r²SCAN+rVV10 run on RbGd2Ag3Te5 [Cmcm, No. 63] finished: paramagnetic Curie temperature θp = -10 K
r²SCAN run on La3Cd2As6 [C2/m] finished: C46 = 3.0 GPa
optB88-vdW run on CrB-type zirconium monosilicide, Hf_Zr defect, 1 out of 12 finished: density of states N(E) averaged over approximately EF ± 0.4 eV = 0.338 states/eV per atom
v2-sregTM run on PtNi2Si3 [R3m, No. 160], Al_Si defect (site 1 of 3), 1 out of 12 finished: density of states N(E) averaged over approximately EF ± 0.4 eV = 0.401 states/eV per atom